Computed values

We ran PET-OMat-S (machine-learned potential) on Ag3NbSe4 (P-43m, cubic) and found that its lowest optical phonon at the zone centre (negative if imaginary) is 43.79 cm⁻¹, its mean lattice thermal conductivity at 300 K is 1.896 W/(m K) and its mean lattice thermal conductivity at 300 K with a single isotope of each element is 1.903 W/(m K).
When NiS6Ti3 (R-3, rhombohedral) is calculated with DFT-r2SCAN, the quadrupole coupling size (S) is 6.51 MHz and the highest NQR line (S) is 3.28 MHz.
When BiSnY (Cmcm, orthorhombic) is calculated with r2SCAN+rVV10, the plasma frequency is 5.38 eV, the rms Fermi velocity is 9.80 ×10⁵ m/s, the resistivity times mean free path is 18.5 ×10⁻¹⁶ Ω m², the lowest plasma frequency is 2.77 eV, the highest plasma frequency is 6.47 eV and the resistivity times mean free path along best axis is 13.9 ×10⁻¹⁶ Ω m².
When Mn5V3 (Cmmm, orthorhombic) is calculated with DFT-r2SCAN, the elastic constant (C11) is 186 GPa, the elastic constant (C12) is 49.9 GPa, the elastic constant (C13) is 50.9 GPa, the elastic constant (C22) is 202 GPa, the elastic constant (C23) is 22.7 GPa and the elastic constant (C33) is 203 GPa.
We ran DFT-r2SCAN on Li2ScAlS4 (Imma) and found that its hole mass (along a) is 0.49 m_e, its hole mass (along c) is 1.2 m_e and its hole mass (along b) is 2.7 m_e.
We ran r2SCAN+U on Ac2FeRhO6 (P21/c) and found that its mean Bader charge (Fe) is 1.89 e, its mean Bader charge (Rh) is 1.32 e, its mean Bader charge (Ac) is 2.28 e and its mean Bader charge (O) is -1.30 e.
When CsTl2AlF6 (R-3m) is calculated with r2SCAN shifted to the HSE06 gap, the refractive index at long wavelengths is 1.63, the electronic permittivity is 2.66, the refractive index at 589 nm is 1.66, the birefringence at long wavelengths is 0.006, the birefringence at 589 nm is 0.005 and the Abbe number is 37.
When CaBiO3 (R3) is calculated with DFT-r2SCAN, the distance to the next valence band is 1.36 eV.
When tetragonal O2Zr(101) surface (outermost layer O, subsurface O and 2 Zr, from the bulk band edges) is calculated with DFT-r2SCAN, the surface ionization energy is 7.46 eV.
We ran DFT-r2SCAN on Al6Cu2Pt (Immm, orthorhombic) and found that its states at the Fermi level per eV per atom of its element (Pt 5d) is 0.15, its states at the Fermi level per eV per atom of its element (Cu 3d) is 0.059 and its states at the Fermi level per eV per atom of its element (Al 3p) is 0.34.
We ran DFT-r2SCAN on Fe5Ga3 (Cmmm, orthorhombic) and found that its reflectance (450 nm) is 48 %, its reflectance (550 nm) is 57 %, its reflectance (633 nm) is 60 % and its reflectance (650 nm) is 60 %.
When F_O in CuMgO4V (Cmcm, orthorhombic) (8g (0.25, 0.02, 0.25)) is calculated with r2SCAN with HSE06 band edges (remark: further charges may be stable), the zero phonon line (hole capture at charge 0) is 1.44 eV, the relaxation energy (hole capture at charge 0) is 0.49 eV, the mean phonon energy (hole capture at charge 0) is 66 meV, the lower bound on the Huang Rhys factor (hole capture at charge 0) is 7.5, the classical barrier to nonradiative capture (hole capture at charge 0) is 0.46 eV and the emission peak if radiative (hole capture at charge 0) is 0.95 eV.
We ran DFT-PBEsol on SrZnSn (P63/mmc) (remark: without LO-TO splitting) and found that its highest zone-center phonon is 192 cm-1.
When CsF6LuZn (P312, trigonal) is calculated with optB88-vdW, the shear modulus (Hill average) is 13.04 GPa, the Young's modulus (Hill average) is 35.11 GPa, the elastic constant C11 is 75.11 GPa, the elastic constant C12 is 46.52 GPa and the elastic constant C13 is 26.90 GPa.
We ran r2SCAN+rVV10 on As3Cd2Eu2 (C2/m, monoclinic) and found that its magnetisation is 0.94 T and its spin polarisation at Fermi level is 62 %.
We ran r2SCAN+rVV10 on Ba5Bi2Ge (Pnma, orthorhombic) and found that its mean Bader charge (Ba) is 1.16 e, its mean Bader charge (Ge) is -2.07 e and its mean Bader charge (Bi) is -1.86 e.